First-principles data

We ran band alignment in G0W0 (on r²SCAN's bands) on the (0001) surface of Si9C9F (P-3m1) and found that its E_vac − E_CBM (G_0W_0) is 5.93 eV.